Computed values

[r2SCAN, of the electrons alone, at long wavelengths] ordered K1.5Na0.5AuP [P2_1/m]: optical anisotropy Δn = 0.944, refractive index = 2.652